MnAg2AuS4 (space group I-42m, No. 121), (001)-plane biaxial strain: +0.5% | DFT-HSE06 | density of electronic states g(E) within roughly 0.2 eV on either side of the Fermi level: 0.330 states/eV per atom | spin polarization near the Fermi level: 77.35 % | highest spin magnetic moment among all atomic sites: 3.831 μB
MoNb2CN2 (space group I4/mmm, No. 139) | MACE-MPA-0 (machine-learned potential) | frequency of the lowest Γ-point optical mode (negative values denote imaginary frequencies): 101.1 1/cm
SrTaO3 (space group Imma, No. 74) | HSEsol | cell volume per atom: 13 Å³/atom
Li4CuZnSi2 (space group P-4m2, No. 115) | DFT-r2SCAN | net magnetization: 0.0 μ_B/atom
Ta2Cr3B4 (space group C2/m) | DFT-r2SCAN | cell volume per atom: 10 Å³/atom
KB3S5 (space group P1, No. 1) | DFT-HSE06 | calculated band gap: 3.6 eV
MgCdZnSe3 (space group Imm2, No. 44) | PBEsol+D3(BJ) | ΔHf: -0.7 eV per atom
HfTaZn2 (space group P4/mmm, No. 123) | DFT-PBEsol | frequency of the lowest Γ-point optical mode (negative values denote imaginary frequencies): 108.0 1/cm | basal-plane resistivity due to electron-phonon scattering at 300 K: 16.85 micro-ohm cm | c-axis electron-phonon resistivity at 300 K: 39.53 micro-ohm cm | electron-phonon coupling constant λ: 0.488 | electron mean free path at 300 K: 6.092 nm
GdGa3O6 (space group R3, No. 146) | PBEsol+U (remark: doubtful: it includes the strain energy of another functional's geometry) | energy relative to the composition-weighted average of Ga2O3 and Gd2O3 in their R-3c forms: 46.98 meV per atom
La5Sn3O (space group I4/mcm, No. 140) | DFT-r2SCAN | partial DOS of La 5d states at EF per eV and La atom: 0.67 | partial DOS of La 4f states at EF per eV and La atom: 0.057 | partial DOS of Sn 5s states at EF per eV and Sn atom: 0.005 | partial DOS of Sn 5p states at EF per eV and Sn atom: 0.096 | partial DOS of O 2p states at EF per eV and O atom: 0.040
Mg2Al2Te2Se3 (space group P-3m1, No. 164) | r2SCAN+rVV10 | rms vibrational amplitude of selenium in the c direction at 298 K: 0.108 angstrom | rms thermal displacement of Se atoms normal to the c axis at 298 K: 0.115 angstrom
monolayer SnSe on TaS2 | r2SCAN+rVV10 | Wad (unrelaxed): 0.441 J/m2 | equilibrium interlayer distance deq: 3.06 angstrom | work function Φ of the contact: 6.11 eV | vacuum-level shift ΔE_vac upon sheet adsorption: -1.20 eV